Computed values

Formula & Theory & Remark & Result \\
\hline
Cmcm ZrSi2(001) on Pnma BiCuS2(100) & r²SCAN+rVV10 with HSE06 band edges & this method failed a lab check: a barrier's change between two metals on one substrate & hole barrier height 0.72 eV \\
largely disordered IrZr–a-ZrO2 interface, interfacial oxygen 2 nm⁻² & r²SCAN with HSE06 band edges & a learned potential made the glass; doubtful & hole barrier height 4.217 eV \\
crystalline ZrAlN2 on amorphous HfSiO4 with 7 O/nm² between them & r²SCAN with HSE06 band edges & a learned potential made the glass; doubtful & hole barrier height 2.614 eV \\
Cr3Zr on amorphous SiO2 & r²SCAN with HSE06 band edges & a learned potential made the glass; doubtful & hole barrier height 5.48 eV \\
a-TiO2/MoS2 monolayer gate stack & r²SCAN with hybrid band edges & a learned potential made the glass; this method failed its lab check & valence band offset (hole barrier) 2.103 eV \\
Ti3Zr–a-Al2O3 interface & r²SCAN with HSE06 band edges & a learned potential made the glass; doubtful & hole barrier height 4.77 eV \\
crystalline TiVN2–a-ZrO2 interface, interfacial oxygen 7 nm⁻² & r²SCAN with HSE06 band edges & a learned potential made the glass; doubtful & hole barrier height 3.97 eV \\
a-Al0.7Ta0.3O1.54N0.17/GaN gate stack & r²SCAN with hybrid band edges & a learned potential made the glass & valence band offset (hole barrier) 1.084 eV \\
crystalline IrTa–a-ZrO2 interface, interfacial oxygen 2 nm⁻² & r²SCAN with HSE06 band edges & a learned potential made the glass; doubtful & hole barrier height 3.655 eV \\
largely disordered CrZr–a-Al2O3 interface, interfacial oxygen 7 nm⁻² & r²SCAN with HSE06 band edges & a learned potential made the glass; doubtful & hole barrier height 4.814 eV \\
BeTa–a-HfO2 interface & r²SCAN with HSE06 band edges & a learned potential made the glass; doubtful & hole barrier height 4.187 eV \\
largely disordered SrTa–a-ZrO2 interface, interfacial oxygen 7 nm⁻² & r²SCAN with HSE06 band edges & a learned potential made the glass; doubtful & hole barrier height 4.349 eV \\